Compound; Symmetry; Case; Functional; Remark; Result
RbTlSnCl4; I4mm, no. 107; -; r²SCAN+rVV10; -; electron effective mass in the ab plane 0.23 m₀
MgIr7; Fm-3m, no. 225; -; r²SCAN; -; electric field gradient V_zz at Mg 0.00 ×10²¹ V/m²
ZnMnSnO4; P4122, no. 91; -; r²SCAN+U; -; c-axis hole mass m_h,c 27 m₀
MnW3(PO4)6; R3, no. 146; -; r²SCAN+U; -; "effective density of states for holes at T = 300 K 1.2e+21 cm^-3; separation of the two highest valence bands in the VBM spin channel 0.00 eV; energy offset to the valence-band maximum of the other spin channel 2.12 eV"
Fm-3m Al(100) on Pnnm PtO2(110); -; -; r²SCAN+rVV10; this method failed a lab check: work of separation; work of separation 4.12 J/m2
Li2GeSe3; Cc, no. 9; -; r²SCAN+rVV10; -; volume per atom 23.3 Å³/atom
Ta4Mo5; I4/mmm, no. 139; -; r²SCAN; -; "bare Drude plasma energy 6.43 eV; minimum unscreened ħω_p over polarizations 6.08 eV; lowest plasmon energy 14.73 eV; localized surface plasmon resonance quality factor −ε_1/ε_2 at 633 nm 0.17; solar absorptance of an opaque sample 33 %; VLT (10 nm film) 18 %"
Eu2O2Se; P-3m1, no. 164; -; PBEsol; without LO-TO splitting; highest optical phonon frequency at Γ 395 cm-1
Zr3BN; Cmcm; -; r²SCAN; -; "mean Zr Bader volume 15.0 Å3; mean B Bader volume 17.8 Å3; mean N Bader volume 12.4 Å3"
RaH2Br4; Fdd2; -; r²SCAN+rVV10; -; "hull distance 54 meV/atom; energy of cohesion 2.93 eV atom⁻¹; density 4.74 g/cm³; formation energy per atom including spin-orbit coupling -1.168 eV atom⁻¹"
Cs4AgI3; Cmmm; at 2 GPa; rSCAN; -; calculated E_g 2.44 eV
ZnGa2Te2Se2; C2, no. 5; -; r²SCAN+rVV10 and r²SCAN; -; second-order elastic constant C46 0.1 GPa
PtBi3; Im-3, no. 204; -; r²SCAN+rVV10; -; "mean Pt Bader volume 24.8 Å3; mean Bi Bader volume 31.3 Å3"
TaVO4; P21/c, no. 14; -; r²SCAN+U; -; "root-mean-square displacement of Ta along one axis at 298 K 0.060 angstrom; root-mean-square displacement of V along one axis at 298 K 0.061 angstrom; root-mean-square displacement of O along one axis at 298 K 0.072 angstrom"
Y4AuGa12; Im-3m, no. 229; -; r²SCAN; -; "volume-normalized absorption cross section of a small nanosphere in water (400–700 nm) 11 μm²/μm³; volume-normalized absorption cross section of a small nanosphere in water (700–1350 nm) 3.3 μm²/μm³"
LaV2O6(IO3); Pbcm, no. 57; Mo_V defect, site 4d at 0.18 0.77 0.25; r²SCAN with HSE06 band edges; further charges may be stable; "zero-phonon line for hole capture in charge state 0 3.05 eV; Franck–Condon shift for hole capture at charge 0 0.69 eV; mean energy of the phonons coupled to hole capture by a centre of charge 0 80 meV; photoluminescence peak energy for radiative recombination of a valence-band hole with the defect in charge state 0 2.36 eV"
C2H8Cl2CoN4S2; Cc, no. 9; -; r²SCAN+rVV10; -; "electron density-of-states effective mass 5.2 m₀; N_C (300 K) 2.9e+20 cm^-3; energy distance to the next-lowest conduction band with the same spin orientation 0.00 eV; energy of the opposite-spin conduction band minimum above the CBM 1.82 eV; effective mass of a hole (m*_h) 5.9 m₀; valence band DOS mass 3.7 m₀"
Zn(NH3)CO3; Pna21, no. 33; S_N defect, in equilibrium with the phases into which the crystal would decompose; r²SCAN+rVV10 with HSE06 band edges; -; formation energy at the VBM for charge state -1 6.00 eV
K3Co2Cl2F5; Imm2, no. 44; -; r²SCAN+U; -; "electric field gradient V_zz at Co 9.16 ×10²¹ V/m²; cobalt electric field gradient (EFG) asymmetry parameter 0.25; Co quadrupolar coupling constant C_Q (absolute value) 93.0 MHz; Co NQR frequency ν_NQR (highest line) 19.8 MHz; electric field gradient V_zz at Cl 7.49 ×10²¹ V/m²; chlorine electric field gradient (EFG) asymmetry parameter 0.10"
Li3Mg2OsO6; C2/m, no. 12; -; r²SCAN; -; "hull distance 3 meV/atom; energy of cohesion 4.98 eV atom⁻¹; density 5.34 g/cm³; formation energy per atom including spin-orbit coupling -2.202 eV atom⁻¹"
Zr9O2N4; C2/m, no. 12; -; r²SCAN; -; "density 6.94 g/cm³; energy above the convex hull of competing phases 114 meV/atom; energy of cohesion 6.82 eV atom⁻¹; density of states at the Fermi level 0.58 per eV per atom"
Ca2SnO4; Pbam, no. 55; -; r²SCAN; -; "rms displacement u_rms of Ca along [100] at T = 298 K 0.068 angstrom; r.m.s. amplitude of vibration of calcium parallel to the b axis at 298 K 0.083 angstrom; rms displacement of Ca along c at 298 K 0.068 angstrom; rms displacement u_rms of Sn along [100] at T = 298 K 0.061 angstrom; r.m.s. amplitude of vibration of tin parallel to the b axis at 298 K 0.058 angstrom; rms displacement of Sn along c at 298 K 0.055 angstrom"
LaFeC2; Amm2, no. 38; -; r²SCAN; -; volume per atom 14.3 Å³/atom
Ho5In3; I4/mcm, no. 140; -; r²SCAN; -; worst-axis resistivity scaling figure of merit ρ_0 × λ 43.8 ×10⁻¹⁶ Ω m²